Simulation summary

We ran LDA on Ga5Al2PAs6 (space group R3m) (remark: doubtful: it includes the strain energy of another functional's geometry) and found that its E_form is -0.4 eV/atom.